Computed values

Hf2SbSe6 [C2/m] / r2SCAN+rVV10 / interband ε2 (0.5 eV): 2.8 / interband ε2 (0.75 eV): 4.9 / interband ε2 (1 eV): 5.5 / interband ε2 (1.25 eV): 3.1 / interband ε2 (1.5 eV): 5.2 / interband ε2 (2 eV): 8.4